rhombohedral BaCd$_2$P$_2$O$_8$ (R$\bar{3}$, no. 148) by r²SCAN -> field gradient Vzz (Ba) 0.31 ×10²¹ V/m², field gradient's asymmetry (Ba) 0.00, quadrupole coupling size (Ba) 1.75 MHz, highest NQR line (Ba) 0.874 MHz, field gradient Vzz (Cd) 1.59 ×10²¹ V/m², field gradient's asymmetry (Cd) 0.00
tetragonal ZnNi$_{15}$Ge$_4$ (P4/mmm, no. 123) by r²SCAN -> field gradient Vzz (Zn) 0.35 ×10²¹ V/m², field gradient's asymmetry (Zn) 0.00, quadrupole coupling size (Zn) 1.04 MHz, highest NQR line (Zn) 0.311 MHz
RhPt3Sn4 (P2/m) by r²SCAN -> field gradient Vzz (Rh) -8.21 ×10²¹ V/m², field gradient's asymmetry (Rh) 0.13
RhGa (P213) by r²SCAN -> field gradient Vzz (Rh) 6.27 ×10²¹ V/m², field gradient's asymmetry (Rh) 0.00, field gradient Vzz (Ga) -5.98 ×10²¹ V/m², field gradient's asymmetry (Ga) 0.00, quadrupole coupling size (Ga) 24.7 MHz, highest NQR line (Ga) 12.4 MHz
orthorhombic PaPbCsS$_4$ (Imma, no. 74) by r²SCAN+rVV10 -> field gradient Vzz (Pa) 33.9 ×10²¹ V/m², field gradient's asymmetry (Pa) 0.70
Sc5In2Si2 (Cmce) by r²SCAN -> field gradient Vzz (In) 13.0 ×10²¹ V/m², field gradient's asymmetry (In) 0.63, quadrupole coupling size (In) 242 MHz, highest NQR line (In) 39.0 MHz, field gradient Vzz (Si) 1.83 ×10²¹ V/m², field gradient's asymmetry (Si) 0.02
tetragonal Ru$_2$NpSi$_2$ (I4/mmm, no. 139) by r²SCAN -> field gradient Vzz (Ru) 4.03 ×10²¹ V/m², field gradient's asymmetry (Ru) 0.03, quadrupole coupling size (Ru) 44.8 MHz, highest NQR line (Ru) 13.5 MHz, field gradient Vzz (Si) 2.20 ×10²¹ V/m², field gradient's asymmetry (Si) 0.02
CaAg4ZnIn2 (R-3m) by r²SCAN -> field gradient Vzz (Ca) -0.26 ×10²¹ V/m², field gradient's asymmetry (Ca) 0.00, quadrupole coupling size (Ca) 0.259 MHz, highest NQR line (Ca) 0.056 MHz, field gradient Vzz (Zn) 0.26 ×10²¹ V/m², field gradient's asymmetry (Zn) 0.00